When MnAg2Au8 [C2/m] is calculated with DFT-r2SCAN, the ⟨V_Bader⟩(Mn) is 11.0 Å3, the ⟨V_Bader⟩(Ag) is 15.5 Å3 and the ⟨V_Bader⟩(Au) is 18.5 Å3.